* Bi2MgI2 (space group P-3m1): r2SCAN+rVV10 unit cell volume 364.1 Å³, number of atoms in the cell 10
* Sc3Sn (space group Pm-3m): BLYP unit-cell volume 94.70 Å³, number of formula units Z 1, volume per atom 23.67 Å³
* h-ScN (space group P6_3/mmc): r2SCAN unit cell volume (4 atoms) 53.56 Å³
* TiGe2F8 (space group C2/m): r2SCAN+U+rVV10 cell volume 312.6 Å³, number of formula units Z 2
* LaOCl (space group P4/nmm): PET-MAD-S 1.6+D3(BJ) (machine-learned potential) volume of the unit cell (Z = 2) 115.4 Å³, volume per atom 19.24 Å³
* Rb2PdS2 (space group Immm): PBEsol unit cell volume (10 atoms) 256.0 Å³, volume per atom 25.60 Å³
* InB3As4 (space group P-43m): PET-MAD-S 1.6 (machine-learned potential) cell volume V 136.8 Å³, number of atoms in the cell 8
* Nb5Si3 (space group I4/mcm): PBE unit cell volume 515.5 Å³, number of formula units Z 4, volume per atom 16.11 Å³
* CoFeO3 (space group R3c): r2SCAN+U unit-cell volume (hexagonal axes, Z = 6) 280.5 Å³, volume per atom 9.350 Å³
* Cr3Ga (space group R-3m): r2SCAN+rVV10 unit cell volume (hexagonal axes, Z = 6) 313.9 Å³
* GeSi4C (space group Imm2): PBEsol volume of the conventional unit cell (12 atoms) 201.0 Å³, volume per atom 16.75 Å³
* Zr5Se6Te4 (space group P-3m1): rVV10 cell volume 421.8 Å³, number of formula units Z 1